r2SCAN meta-GGA gives Ba3SrCa4Sb4 (space group Amm2) an average distance d_avg from Ba to the 13 nearest atoms of 3.995 Å.